SrPtGe3 (I4mm)
functional: r2SCAN meta-GGA
heat capacity C_v at 50 K: 48.0 J/(mol K)
heat capacity C_v at 100 K: 91.5 J/(mol K)
heat capacity C_v at 200 K: 114.5 J/(mol K)
heat capacity C_v at 298 K: 120.0 J/(mol K)
heat capacity C_v at 600 K: 123.5 J/(mol K)
heat capacity C_v at 1000 K: 124.5 J/(mol K)

Ba3AlHO4 (Pnma)
functional: r2SCAN meta-GGA
vibrational entropy at 50 K: 26.1 J/(mol K)
vibrational entropy at 100 K: 79.2 J/(mol K)
vibrational entropy at 200 K: 164.7 J/(mol K)
vibrational entropy at 298 K: 229.5 J/(mol K)
vibrational entropy at 600 K: 365.4 J/(mol K)
vibrational entropy at 1000 K: 474.3 J/(mol K)

BaPtCu2 (R3m)
functional: r2SCAN meta-GGA
convex hull distance ΔE_hull: 80 meV per atom
cohesive energy of the solid: 4.24 eV atom⁻¹
Fermi-level density of states: 0.46 per eV per atom
Sommerfeld parameter γ from the bare DOS at E_F: 4.32 mJ/(mol K²)
density: 8.55 g cm⁻³
formation energy per atom including spin-orbit coupling: -0.350 eV atom⁻¹

TbMnB4 (Pbam)
functional: r2SCAN meta-GGA
convex hull distance ΔE_hull: 0.0 meV per atom
Fermi-level density of states: 0.25 per eV per atom
Sommerfeld parameter γ from the bare DOS at E_F: 3.60 mJ/(mol K²)
density: 7.28 g cm⁻³
total mag. moment w/o 4f contribution: 0.00 μB per formula unit

Li2CaGeO4 (I-42m)
functional: r2SCAN meta-GGA
vibrational entropy at 50 K: 5.6 J/(mol K)
vibrational entropy at 100 K: 26.4 J/(mol K)
vibrational entropy at 200 K: 81.6 J/(mol K)
vibrational entropy at 298 K: 133.6 J/(mol K)
vibrational entropy at 600 K: 250.4 J/(mol K)
vibrational entropy at 1000 K: 346.4 J/(mol K)

Ca2Rh3As (R-3m), (0001) in-plane biaxial strain of +1%, no out-of-plane cell relaxation
functional: PBEsol+DMFT
Sommerfeld coefficient: 8.718 mJ/(mol K²)

C7H7ClCoN2O4 (C2/c)
functional: r2SCAN+rVV10
vibrational entropy at 50 K: 26 J/(mol K)
vibrational entropy at 100 K: 84 J/(mol K)
vibrational entropy at 200 K: 180 J/(mol K)
vibrational entropy at 298 K: 264 J/(mol K)
vibrational entropy at 600 K: 471 J/(mol K)
vibrational entropy at 1000 K: 678 J/(mol K)

Hf2NiRh5 (Pbam)
functional: r2SCAN meta-GGA
convex hull distance ΔE_hull: 3 meV per atom
cohesive energy of the solid: 6.31 eV atom⁻¹
Fermi-level density of states: 0.69 per eV per atom
Sommerfeld parameter γ from the bare DOS at E_F: 13.12 mJ/(mol K²)
density: 13.17 g cm⁻³
formation energy per atom including spin-orbit coupling: -0.734 eV atom⁻¹

(100)-oriented Pt2Ni5 surface (C2/m), 4.0 Å thick layer
functional: PBEsol+DMFT
Sommerfeld coefficient: 225.12 mJ/(mol K²)

CuP2 (P21/c)
functional: r2SCAN meta-GGA
vibrational entropy at 50 K: 6.0 J/(mol K)
vibrational entropy at 100 K: 21.6 J/(mol K)
vibrational entropy at 200 K: 52.2 J/(mol K)
vibrational entropy at 298 K: 75.9 J/(mol K)
vibrational entropy at 600 K: 124.2 J/(mol K)
vibrational entropy at 1000 K: 161.4 J/(mol K)
lab value: standard entropy 81.6 J/(mol K) (298 K)

Fe6CoPt (R-3m)
functional: r2SCAN meta-GGA
convex hull distance ΔE_hull: 17 meV per atom
cohesive energy of the solid: 4.96 eV atom⁻¹
Fermi-level density of states: 0.39 per eV per atom
Sommerfeld parameter γ from the bare DOS at E_F: 7.44 mJ/(mol K²)
density: 10 g cm⁻³
formation energy per atom including spin-orbit coupling: -0.158 eV atom⁻¹

Mo24Si7P (Im-3), element: P
functional: r2SCAN, harmonic, at constant volume
harmonic heat capacity C_V at 298 K (r2SCAN): 717 J/(mol K)